DFT results

1. ditellurium iodide (No. 12): rev-vdW-DF2 unit cell volume (12 atoms) 456.4 Å³
2. Si3C2 (No. 8): GFN1-xTB (tight binding) unit cell volume (20 atoms) 262.5 Å³, volume per atom 13.12 Å³
3. Zn3YN3 (No. 176): HSE06 unit cell volume 195.9 Å³, number of atoms in the cell 14, volume per atom 13.99 Å³
4. MgS2 (No. 166): LDA unit cell volume (hexagonal axes) 176.5 Å³, number of formula units Z 3, volume per atom 19.62 Å³
5. GaInO3 II: revPBE+D3 unit cell volume 118.0 Å³, number of atoms in the cell 10
6. Ba4AsTe2I (No. 139): GGA-PBEsol unit cell volume 658.1 Å³, number of formula units Z 2, volume per atom 41.13 Å³
7. BeTe3 (No. 113): vdW-DF2 unit cell volume 278.8 Å³, number of formula units Z 2
8. Nd4As3H3 (No. 220): r2SCAN+rVV10 unit cell volume (Z = 4) 748.0 Å³
9. CdSr2O3 (No. 164): r2SCAN+rVV10 unit cell volume 92.40 Å³, number of formula units Z 1, volume per atom 15.40 Å³
10. Ni4PdPt3 (No. 25): EAM (force field) unit cell volume (Z = 1) 102.1 Å³
11. B8 magnesium telluride: GGA-PBEsol unit cell volume (Z = 2) 103.1 Å³, volume per atom 25.77 Å³
12. ordered Mg0.5Cd0.5SnO2 (No. 6): MACE-MPA-0+D3(BJ) (machine-learned potential) unit cell volume 130.0 Å³, number of atoms in the cell 8, volume per atom 16.25 Å³